Simulation summary

r²SCAN gives CuZrSiAs [P4/nmm] a cell volume of 129.3 Å³ and a number of formula units Z of 2.